DFT results

Si8BC8P (space group P3m1), temperature: 300, grain: 20; Boltzmann equation in r2SCAN+rVV10; mean lattice thermal conductivity at 300 K by the Boltzmann equation in r2SCAN 376.95 W/(m K); lattice thermal conductivity in its worst direction at 300 K by the Boltzmann equation in r2SCAN 334.08 W/(m K); ratio of the best direction's lattice thermal conductivity to the worst's at 300 K by the Boltzmann equation in r2SCAN 1.19; mean width of the phonons, as a share of their frequency, at 300 K by the Boltzmann equation in r2SCAN 0.14 %; mean lattice thermal conductivity in r2SCAN with dispersion forces at 300 K in grains of 20 nm 30.92 W/(m K)
Al2Ta6O11 (space group P-3m1), temperature: 300; Boltzmann equation in r2SCAN; mean lattice thermal conductivity at 300 K by the Boltzmann equation in r2SCAN 25.90 W/(m K); lattice thermal conductivity in its worst direction at 300 K by the Boltzmann equation in r2SCAN 17.93 W/(m K); ratio of the best direction's lattice thermal conductivity to the worst's at 300 K by the Boltzmann equation in r2SCAN 1.67; mean width of the phonons, as a share of their frequency, at 300 K by the Boltzmann equation in r2SCAN 0.85 %; share of the lattice thermal conductivity that is tunnelling between modes at 300 K by the Boltzmann equation in r2SCAN 0.85 %